r²SCAN gives a hydrogen interstitial defect (H(i)) in ScIn(BO3)2 (R-3) a H binding energy (one added atom) of -2.69 eV, a volume occupied by a single inserted H atom of 13.0 Å³ and a Δμ_tot of the cell upon incorporation of a single H atom of 1 Bohr magnetons. r²SCAN predicts that interstitial H in Ga2Ti5N3 (R-3m) has a H binding energy (one added atom) of -0.27 eV, a volume occupied by a single inserted H atom of 0.4 Å³ and a Δμ_tot of the cell upon incorporation of a single H atom of 0.00 Bohr magnetons.